1. Li3WO4 (space group P-1): DFT (r2SCAN) formation energy per atom -2.31 eV/atom
2. ScCoSi3 (space group Cmmm): DFT (r2SCAN) stiffness coefficient c11 250 GPa, stiffness coefficient c12 94.8 GPa, stiffness coefficient c13 72.0 GPa, stiffness coefficient c22 327 GPa, stiffness coefficient c23 68.8 GPa, stiffness coefficient c33 220 GPa
3. Cd2BeO3 (space group Cmc21), N on O's site, site 8b at 0.14 0.19 0.55: r²SCAN with HSE06 band edges PL band width W(300 K) for hole capture by the -1 state 0.45 eV
4. Ba4BiP2 (space group I-42d): r²SCAN+rVV10 B 31.3 GPa
5. VPtGe (space group P21/m): DFT (r2SCAN) largest spin magnetic moment in an atom-centered sphere 1.46 μB
6. rubidium bismuth uranium sulfide Rb3Bi3US8 (space group R-3m): r²SCAN+rVV10 energy above hull (E_hull) 3 meV atom⁻¹, E_coh per atom 3.82 eV/atom, volumetric mass density 5.09 g/cm^3, formation energy with SOC -1.034 eV/atom
7. LaInTe2 (space group Amm2), holes: r²SCAN+SOC (remark: The undoped crystal's own electrons and holes change the coefficient by 10 μV/K or more up to 10¹⁹ per cm³ at 600 K and up to 10²⁰ at 900 K, and the second set's often at heavier doping and lower temperature too. Those values, of which some even have their sign reversed, hang on the gap, and on giving electrons and holes the same relaxation time. r2SCAN usually makes a gap too narrow. HSE06 gives these bands a gap of 0.41 eV) Seebeck coefficient (1e+18 cm⁻³ doping, 300 K) 431 μV/K, Seebeck coefficient (1e+19 cm⁻³ doping, 300 K) 244 μV/K, Seebeck coefficient (1e+20 cm⁻³ doping, 300 K) 80 μV/K, Seebeck coefficient (1e+21 cm⁻³ doping, 300 K) 33 μV/K
8. trirutile CoSb2O6, 121Sb Mössbauer spectrum: DFT (r2SCAN) antimony isomer shift referenced to InSb 7.95 mm/s, signed quadrupole coupling constant (QCC) of Sb 1.77 mm/s, V_zz at the Sb nucleus -4.04 ×10²¹ V/m², asymmetry parameter η of the Sb EFG tensor 0.43
9. TaOBr2Cl (space group C2/m), T = 600 K: r²SCAN+rVV10 median MFP of heat-carrying phonons 3.1 nm, median speed of heat-carrying phonons 4.5 km/s, median phonon scattering time for heat-carrying modes 0.74 ps
10. Sc4P3Te (space group P63/mmc): DFT (r2SCAN) Sc 3d PDOS per atom integrated over occupied states 1.8, P 3p PDOS per atom integrated over occupied states 4.1, mean energy of the filled phosphorus 3p states measured from the Fermi level -3.22 eV, Te 5s PDOS per atom integrated over occupied states 1.7, mean energy of the filled tellurium 5s states measured from the Fermi level -12.26 eV, Te 5p PDOS per atom integrated over occupied states 4.6
11. spinel CdAl2S4, electrons: r²SCAN+SOC Seebeck coefficient (1e+18 cm⁻³ doping, 600 K) -586 μV/K, Seebeck coefficient (1e+19 cm⁻³ doping, 600 K) -389 μV/K, Seebeck coefficient (1e+20 cm⁻³ doping, 600 K) -204 μV/K, Seebeck coefficient (1e+21 cm⁻³ doping, 600 K) -70 μV/K
12. potassium praseodymium sulfide KPrS2 (space group R-3m), T = 300 K: r²SCAN+rVV10 κ_ph 4.4 W m⁻¹ K⁻¹, κ_lat without phonon-isotope scattering 4.4 W m⁻¹ K⁻¹, lattice thermal conductivity κ_L for 100 nm grains 3.2 W m⁻¹ K⁻¹, phonon thermal diffusivity D_ph 3.1 mm²/s, C_V per unit volume 1.40 MJ/(m³ K), heat-capacity-weighted anharmonic linewidth-to-frequency ratio in percent 1.5
13. zinc-blende ZnSe, Al_Zn–H_i: DFT (r2SCAN) transition level ε(2+/0) measured from the VBM 0.57 eV
14. nickel germanide Ni2Ge (space group P-1): DFT (r2SCAN) atomic volume 11.6 Å³/atom
15. tungsten nickel gallium carbide W4NiGaC2 (space group P-6m2): vdW-DF-cx (remark: doubtful: the average over energy may be far from the value at the Fermi level itself, and can even change the other way) DOS within ~0.2 eV of E_F 0.680 states/eV per atom
16. β-K2Te2: r²SCAN+rVV10 root-mean-square displacement of potassium along the c axis at 298 K 0.195 Å, 298 K rms displacement ⟨u_⊥c²⟩^(1/2) of potassium atoms 0.169 Å, root-mean-square displacement of tellurium along the c axis at 298 K 0.157 Å, 298 K rms displacement ⟨u_⊥c²⟩^(1/2) of tellurium atoms 0.175 Å
17. CaYbGe2N4 (space group I-4): DFT (r2SCAN) V_zz at the Ca nucleus 5.40 ×10²¹ V/m², asymmetry parameter η of the Ca EFG tensor 0.00, magnitude of C_Q(Ca) 5.32 MHz, highest ν_NQR(Ca) 1.14 MHz, V_zz at the N nucleus 4.18 ×10²¹ V/m², asymmetry parameter η of the N EFG tensor 0.31
18. zincite (ZnO), Cu_Zn center: hybrid DFT (HSE06) (remark: shallow levels aren't counted) max. stable charge state 1 e, most negative thermodynamically stable charge state 0 e
19. NbMnRuZn (space group F-43m): DFT (r2SCAN) Zn 3d PDOS per atom integrated over occupied states 9.9, mean energy of the filled zinc 3d states measured from the Fermi level -7.24 eV
20. Ag2Cu9AuO6 (space group P-3m1), temperature: 300: Boltzmann equation in PET-MAD, on a structure that the potential relaxed and DFT didn't mean lattice thermal conductivity κ_L at 300 K (BTE, machine learning potential) 2.85 W m⁻¹ K⁻¹, lattice contribution to the thermal conductivity at 300 K, maximum over all directions (Boltzmann transport, machine-learnt potential) 3.34 W m⁻¹ K⁻¹, LTC in the most thermally resistive direction at 300 K from the phonon Boltzmann equation with MLIP force constants 2.61 W m⁻¹ K⁻¹, MLIP-based Boltzmann-transport lattice thermal conductivity anisotropy (highest/lowest direction) at 300 K 1.28, isotopically pure mean κ_L at 300 K (MLIP, BTE) 2.87 W m⁻¹ K⁻¹, average fractional linewidth Γ/ω at T = 300 K from the phonon BTE with an ML potential 2.63 %
21. wurtzite GaN (space group P63mc), Al on Ga's site, in the growth that favours it most: r²SCAN with HSE06 band edges ΔH_f (E_F = E_VBM + E_g/2) -0.05 eV
22. a-In0.67Sn0.33Ox: r²SCAN+rVV10 (remark: a learned potential made the glass) phonon heat capacity C_v(500 K) in the harmonic approximation 0.421 J g⁻¹ K⁻¹, phonon heat capacity C_v(600 K) in the harmonic approximation 0.434 J g⁻¹ K⁻¹
23. aluminum rhodium oxide AlRhO2 (space group P63/mmc): hybrid DFT (HSE06) calculated electronic band gap 0.00 eV
24. lutetium nickel silicide Lu3Ni6Si2 (space group Im-3m): DFT (r2SCAN) plasma energy ħω_p 1.56 eV, RMS Fermi velocity 2.36 ×10⁵ m/s, electrical resistivity times electron MFP 50.6 ×10⁻¹⁶ Ω m²
25. spinel CdCr2O4 (space group Fd-3m): DFT (r2SCAN) volumetric mass density 5.84 g/cm^3, formation energy with respect to competing phases -32 meV atom⁻¹, E_coh per atom 4.90 eV/atom; vs observed: density = 5.79 g/cm³ (cubic, 290 K)
26. chalcopyrite LiInSe2 (space group I-42d): DFT (r2SCAN) (remark: signs depend on the cell's orientation) SHG coefficient d14 19.9 pm/V
27. BaYAuTe2S (space group Cmcm): r²SCAN+rVV10 mean atoms-in-molecules (AIM) charge on Ba 1.42 e, mean atoms-in-molecules (AIM) charge on Y 1.92 e, mean atoms-in-molecules (AIM) charge on Au -0.25 e, mean atoms-in-molecules (AIM) charge on Te -1.00 e, mean atoms-in-molecules (AIM) charge on S -1.08 e
28. magnesium copper gallium selenide Mg2CuGaSe4 (space group I-42m), [110] axis strained by +2.4%, remaining dimensions unchanged: hybrid DFT (HSE06) calculated electronic band gap 2.12 eV
29. GdVO4(110) (I41/amd) grown on La2Si2O7(001) (P21/c): r²SCAN+rVV10 with HSE06 band edges (remark: 4f levels left out) valence band offset of GdVO4 with respect to La2Si2O7 -0.53 eV, conduction band offset of GdVO4 with respect to La2Si2O7 -3.02 eV
30. AgC4N3 (space group Ima2): r²SCAN+rVV10 and r²SCAN strongest infrared line wavenumber 2228 cm^-1, intensity of the strongest IR band 1019 km/mol, IR intensity summed over all modes 2025 km/mol, wavenumber of the highest-lying longitudinal polar phonon 2299 cm^-1
31. MnSe (space group R-3m): DFT (r2SCAN) electron DOS effective mass 3.1 m_0, electron effective density of states (Nc) at 300 K 1.4e+20 cm^-3, CB1–CB2 separation within the CBM spin channel 0.11 eV, hole effective mass 0.49 m_0, density of states effective mass of holes 0.83 m_0, effective density of states in the valence band at 300 K 1.9e+19 cm^-3
32. Cd2ZnS2Te (space group P3m1), (11-20) surface plane, 4.1 Å slab: hybrid DFT (HSE06) VBM depth below vacuum 6.38 eV